DFT results

Compound & Space group & Functional & Result \\
\hline
LaPtF7 & P21/c & DFT (r2SCAN) & elastic constant (C44) 44.5 GPa; elastic constant (C55) 36.4 GPa; elastic constant (C66) 28.3 GPa; elastic constant (C15) 20.4 GPa; elastic constant (C25) -11.4 GPa; elastic constant (C35) 3.4 GPa \\
Ag2 Ge1 Mg1 Se4 & #82 & r2SCAN+rVV10 and r2SCAN & elastic constant (C16) 0.0 GPa \\
Ti6As2O & C2/m & DFT (r2SCAN) & elastic constant (C11) 249 GPa; elastic constant (C12) 107 GPa; elastic constant (C13) 107 GPa; elastic constant (C22) 234 GPa; elastic constant (C23) 123 GPa; elastic constant (C33) 269 GPa \\
Ag1 Ba1 La1 Te3 & #11 & r2SCAN+rVV10 & elastic constant (C44) 16.5 GPa; elastic constant (C55) 12.9 GPa; elastic constant (C66) 31.5 GPa; elastic constant (C15) -2.4 GPa; elastic constant (C25) -1.2 GPa; elastic constant (C35) -1.3 GPa \\